Calculated properties

R8 Si (R-3, #148), ε_biax = +1% in the (0001) plane, all other strains zero by SCC-DFTB (tight binding) (remark: without LO-TO splitting) => highest zone-center phonon 474 cm⁻¹; vs measured: unstrained Si (Fd-3m): highest zone-centre phonon 520 cm⁻¹ (Raman scattering)